Computed values

| Formula | Space group | System | Theory | V/N [A^3/atom] |
|---|---|---|---|---|
| monoclinic tribarium tungstate | C2/m | - | r²SCAN | 16.9 |
| Al3PAs2 | I-4m2 | -2% biaxial strain in the (001) plane | SG4 | 21.5 |